First-principles data

Within G0W0@HSE06 with spin-orbit coupling, ferberite (FeWO4) (P2/c) (on the r2SCAN+U structure) is found to have a computed energy gap of 2.21 eV.

RbPt(SO4)2 (P-1) (600 K) was studied in DFT-r2SCAN, where its single-grain lattice thermal conductivity κl (a axis, 100 nm grain) equals 1.5 W/m-K, its lattice thermal conductivity along the b axis within a single 100 nm grain equals 0.54 W/m-K and its c-axis lattice thermal conductivity of a single 100 nm grain equals 0.76 W/m-K.

Within DFT-r2SCAN, Sr7Pd2Ag2 (Imm2) is found to have a strontium 4d density of states at the Fermi energy per eV per strontium atom of 0.55, a palladium 4d density of states at the Fermi energy per eV per palladium atom of 0.078 and a silver 4d density of states at the Fermi energy per eV per silver atom of 0.023.

LaMnCuGe2 (I-4m2) was studied in DFT-r2SCAN, where its shear modulus G equals 57.9 GPa, its Young's modulus E equals 143 GPa, its Poisson's coefficient ν equals 0.24, its ρ_calc equals 7.06 g cm⁻³, its bulk modulus under hydrostatic loading equals 91.2 GPa and its universal anisotropy index A^U equals 0.19.

Within PBE0, interstitial H next to interstitial H in monoclinic ZrO2 (P21/c) is found to have a complex binding energy for H_{i}⁺¹ + H_{i}⁺¹ ⇌ (H_{i}-H_{i})⁺² (positive if bound) of -0.12 eV, a complex binding energy for H_{i}⁻¹ + H_{i}⁺¹ ⇌ (H_{i}-H_{i})⁰ (positive if bound) of 0.88 eV and a complex binding energy for H_{i}⁻¹ + H_{i}⁻¹ ⇌ (H_{i}-H_{i})⁻² (positive if bound) of -0.07 eV.

Within DFT-r2SCAN, La2Co5AlB2 (P4/mbm) is found to have a formation energy of -0.11 eV atom⁻¹.

Ti2HfSb (P4/mmm) was studied in MACE-MPA-0 (machine-learned potential) (remark: without LO-TO splitting), where its highest-frequency Γ mode without LO–TO splitting equals 179 cm⁻¹.

Within HSE06 + spin-orbit coupling, mobile electrons in CuInHfS4 (Imma) is found to have a S (900 K, doping 1e+18 cm⁻³) of -546 μV/K, a S (900 K, doping 1e+19 cm⁻³) of -352 μV/K, a S (900 K, doping 1e+20 cm⁻³) of -180 μV/K and a S (900 K, doping 1e+21 cm⁻³) of -78 μV/K.

A (010)-oriented surface of Rb2AgCl7 (C2/m) (d_slab = 6.9 Å) was studied in DFT-r2SCAN, where its γ_surf equals 0.14 J/m².

Within r2SCAN with HSE06 band edges, dysprosium at the indium position in CuPt-ordered In0.5Ga0.5P (R3m, no. 160) (in the growth that favours it most) is found to have a formation energy at the VBM for charge state 0 of 2.03 eV and a formation energy at the VBM for charge state -1 of 4.34 eV.

TiIrGe (P-6m2) (+1.5% [0001] uniaxial strain) was studied in WC, where its mean density of states in a window of roughly ±0.2 eV centred on EF equals 0.731 states/eV per atom and its mean Fermi velocity ⟨vF⟩ equals 3.831 10⁵ m/s.

Within DFT-r2SCAN, Mg5Pd4Zn (P4/mmm) is found to have an imaginary part of the dielectric constant due to interband transitions at 0.5 eV of 74, an imaginary part of the dielectric constant due to interband transitions at 0.75 eV of 51, an imaginary part of the dielectric constant due to interband transitions at 1 eV of 28, an imaginary part of the dielectric constant due to interband transitions at 1.25 eV of 23, an imaginary part of the dielectric constant due to interband transitions at 1.5 eV of 14 and an imaginary part of the dielectric constant due to interband transitions at 2 eV of 9.9.

SrLaFeO4 (I4mm) was studied in r2SCAN+U, where its effective mass of holes in the a–b plane equals 0.60 m_e.

Zr3Ti2In3 (P63/mcm) was studied in DFT-r2SCAN, where its saturation magnetization equals 0.13 T and its degree of spin polarisation at the Fermi energy equals -48 %.

CaNbGe3 (P63/mmc) was studied in DFT-r2SCAN, where its shear modulus G equals 51.1 GPa, its Young's modulus E equals 130 GPa, its Poisson's coefficient ν equals 0.27, its ρ_calc equals 5.71 g cm⁻³, its bulk modulus under hydrostatic loading equals 94.4 GPa and its universal anisotropy index A^U equals 0.05.

chalcopyrite ZnGeAs2 (I-42d) was studied in DFT-r2SCAN, where its ρ_calc equals 5.29 g cm⁻³, its formation energy with respect to competing phases equals -61 meV atom⁻¹ and its E_coh equals 2.99 eV atom⁻¹. Experimentally, ZnGeAs2 (I-42d) has a density of 5.32 g/cm³ (chalcopyrite).

Co2ZrGe4O12 (P4/nbm) was studied in r2SCAN+U shifted to the HSE06 gap, where its direct absorption onset at α = 1 μm⁻¹ equals 4.85 eV, its computed absorption edge offset above Eg equals 0.75 eV, its direct absorption onset at α = 10 μm⁻¹ equals 5.66 eV, its direct-transition absorption coefficient α(589 nm) equals 0.00 per μm and its photovoltaic efficiency limit of a 0.5 μm film from direct optical transitions equals 0.0 %.

Sc3AuO (I4/mcm) was studied in DFT-r2SCAN, where its zz component of the O electric-field-gradient tensor in its principal axis system equals 0.23 ×10²¹ V/m², its EFG asymmetry (O) equals 0.00, its O quadrupolar coupling magnitude equals 0.144 MHz and its highest pure quadrupole resonance frequency of oxygen equals 0.043 MHz.

A neutral germanium vacancy defect (VGe) (site 8 of 9) in Sn3Ge9Si2 (P1) (28-atom simulation cell, with respect to the elemental phases) was studied in PET-OMat-S (machine-learned potential), where its formation enthalpy equals 1.49 eV.

Within r2SCAN+rVV10 shifted to the HSE06 gap, Cs2Ce2US6 (C2/m) is found to have a computed absorption edge offset above Eg of 0.00 eV, a direct absorption onset at α = 10 μm⁻¹ of 2.68 eV, a direct-transition absorption coefficient α(589 nm) of 0.00 per μm and a photovoltaic efficiency limit of a 0.5 μm film from direct optical transitions of 6.7 %.

Na2Cu(AsO4)(CO3) (P21/m) was studied in DFT-r2SCAN, where its zz component of the Na electric-field-gradient tensor in its principal axis system equals 1.14 ×10²¹ V/m², its EFG asymmetry (Na) equals 0.82, its Na quadrupolar coupling magnitude equals 2.86 MHz, its highest pure quadrupole resonance frequency of sodium equals 1.58 MHz, its zz component of the Cu electric-field-gradient tensor in its principal axis system equals 3.30 ×10²¹ V/m² and its EFG asymmetry (Cu) equals 0.60.

MgFeV(P2O7)2 (P1) was studied in r2SCAN+U shifted to the HSE06 gap, where its n(589 nm) at 34° from the b axis equals 1.66, its n (λ = 589 nm, E at 22° to c) equals 1.69 and its principal refractive index at 589 nm (26° from a) equals 1.72.

A chemically disordered alloy of Y0.875La0.125VO4 (I41/amd) was studied in DFT-HSE06, where its energy of the lowest conduction band near the k-point (0, 0, 0.19) above the valence-band top equals 4.64 eV.

Within DFT-r2SCAN, CuGeO3 (R-3) is found to have a bulk modulus K of 74 GPa. In the lab, CuGeO3 (orthorhombic, Pmma) shows a bulk modulus of 39.5 GPa (hydrostatic pressure medium, high-pressure X-ray diffraction).